{"compound": "CsBr2F", "space_group": "P4/mmm", "method": "optB86b-vdW", "mass density [g cm⁻³]": 3.96, "energy relative to competing phases [meV/atom]": 1}
{"compound": "Ni", "space_group": "Fm3̄m", "system": "non-spin-polarized", "method": "r2SCAN", "mass density [g cm⁻³]": 9.38, "cohesive energy [eV/atom]": 4.53, "density of states at the Fermi level [per eV per atom]": 3.422, "measured": "Ni (Fm-3m): cohesive energy 429.7 kJ/mol, or 4.454 eV per atom; Ni (cubic, Fm-3m): density 8.9 g/cm³ (293 K)"}
{"compound": "NaNiF₄", "space_group": "C2", "method": "r2SCAN+U", "mass density [g cm⁻³]": 3.52, "energy relative to competing phases [meV/atom]": 29}
{"compound": "MnU₄N₅", "space_group": "Immm", "method": "r2SCAN", "mass density [g cm⁻³]": 12.97, "energy relative to competing phases [meV/atom]": 32, "cohesive energy [eV/atom]": 6.31, "density of states at the Fermi level [per eV per atom]": 0.52}
{"compound": "bcc Ta", "system": "(001) biaxial strain, ε = +2%", "method": "PBEsol", "mass density [g cm⁻³]": 16.74, "average nearest-neighbor distance ⟨d_NN⟩ [Å]": 2.858, "shortest Ta–neighbor distance in the first coordination shell [Å]": 2.858, "d_max from Ta to its first coordination shell [Å]": 2.858, "lattice strain Δd/d_0 of the (001) planes [%]": -2.392, "measured": "unstrained Ta (cubic, Im-3m): density 16.6 g/cm³"}
{"compound": "NaLiNiF₆", "space_group": "P321", "method": "r2SCAN+U", "mass density [g cm⁻³]": 3.26, "energy relative to competing phases [meV/atom]": 1}
{"compound": "Cs4Pu3O12", "space_group": "C2/m", "method": "r2SCAN", "mass density [g cm⁻³]": 6.22, "cohesive energy [eV/atom]": 4.84}
{"compound": "matlockite-type BiOI", "method": "r2SCAN+D3", "mass density [g cm⁻³]": 7.91, "energy relative to competing phases [meV/atom]": -39, "measured": "density 7.922 g/cm³ (tetragonal, 298 K)"}
{"compound": "SrZrO₃", "space_group": "Pnma", "method": "r2SCAN", "mass density [g cm⁻³]": 5.42, "energy relative to competing phases [meV/atom]": -38, "cohesive energy [eV/atom]": 6.79, "measured": "density 5.48 g/cm³"}
{"compound": "MgSnP2", "space_group": "I-42d", "method": "r2SCAN", "mass density [g cm⁻³]": 3.40, "energy relative to competing phases [meV/atom]": -10, "cohesive energy [eV/atom]": 3.35}
{"compound": "Sc₆RhTe₂", "space_group": "P6̄2m", "method": "r2SCAN", "mass density [g cm⁻³]": 5.25, "energy relative to competing phases [meV/atom]": -6, "cohesive energy [eV/atom]": 4.66, "density of states at the Fermi level [per eV per atom]": 0.91}
{"compound": "LaPtGe", "space_group": "I41md", "method": "r2SCAN+rVV10", "mass density [g cm⁻³]": 9.88, "cohesive energy [eV/atom]": 6.00, "density of states at the Fermi level [per eV per atom]": 0.56}
{"compound": "K2TeCl4", "space_group": "P4/mmm", "method": "PBE", "mass density [g cm⁻³]": 2.42, "energy relative to competing phases [meV/atom]": 57, "cohesive energy [eV/atom]": 2.77}
{"compound": "LiNbCl₃", "space_group": "R3c", "method": "r2SCAN", "mass density [g cm⁻³]": 3.28, "energy relative to competing phases [meV/atom]": 217, "cohesive energy [eV/atom]": 3.88}
{"compound": "KZnAs", "space_group": "P6₃/mmc", "method": "r2SCAN+rVV10", "mass density [g cm⁻³]": 3.87, "energy relative to competing phases [meV/atom]": -100, "cohesive energy [eV/atom]": 2.48}
{"compound": "Be₄BP", "space_group": "I4₁/amd", "method": "r2SCAN+rVV10", "mass density [g cm⁻³]": 2.25, "energy relative to competing phases [meV/atom]": 36, "cohesive energy [eV/atom]": 4.37}